Q: What does r2SCAN+U give for SrPbCu4O4 (space group P-1) (temperature: 300)?
A: The phonon thermal conductivity in the c direction at 300 K from the BTE with r2SCAN+U force constants is 1.03 W m⁻¹ K⁻¹.